crystal; space group; system; method; result
LaThN2Br; P3m1; temperature: 300; Boltzmann equation in r2SCAN; average lattice thermal conductivity at 300 K from the Boltzmann transport equation with r2SCAN 7.82 W/(m·K)
tetragonal LaAcO₂Te; P4/mmm; temperature: 300; Boltzmann equation in r2SCAN; average lattice thermal conductivity at 300 K from the Boltzmann transport equation with r2SCAN 6.34 W/(m·K)
trigonal Dy₄O₃Cl₆; P3̄1m; temperature: 300; Boltzmann equation in r2SCAN+rVV10; "average lattice thermal conductivity at 300 K from the Boltzmann transport equation with r2SCAN 3.89 W/(m·K); smallest eigenvalue of the κL tensor at 300 K (r2SCAN-BTE) 0.40 W/(m·K); r2SCAN+rVV10 anisotropy ratio (max/min) of the lattice thermal conductivity at 300 K 13.9; r2SCAN+vdW average phonon linewidth-to-frequency ratio at 300 K 2.2 %; wave-like tunneling fraction of the lattice thermal conductivity at 300 K from the Boltzmann transport equation with r2SCAN 9 %"
monoclinic ZrBrCl; Pm; -; Boltzmann equation in r2SCAN+rVV10; average lattice thermal conductivity at 300 K from the Boltzmann transport equation with r2SCAN 13.81 W/(m·K)